Compound, Symmetry, Method, Density-of-states mass of the electrons by G0W0 [mₑ]
Sc2Ti2O7, "Fd-3m, no. 227", "G₀W₀@r2SCAN, with spin-orbit coupling where it matters, at 300 K", 1.24
ZnInGaGeAs4, "Pc, no. 7", "G₀W₀@r2SCAN, with spin-orbit coupling where it matters, at 300 K", 0.05